According to HSE, cobalt(II) perchlorate (R-3) has a calculated layer band gap of 4.93 eV.

At the r²SCAN+U+rVV10 level, Li2MnI4 (I-42m) shows a calculated layer band gap of 3.97 eV, a calculated layer least direct gap within one spin of 4.20 eV and a calculated layer band gap with spin-orbit coupling of 3.69 eV.

At the HSE level, C14H6Ag2N2NiO10 (P-1) shows a calculated layer band gap of 3.15 eV.

According to HSE, Bi2MgSe4 (R-3m) has a calculated layer band gap of 1.67 eV.